DFT results

We ran r²SCAN on Ca₃BiO₃Cl₃ (Pnma) and found that its heat of formation is -2.60 eV per atom.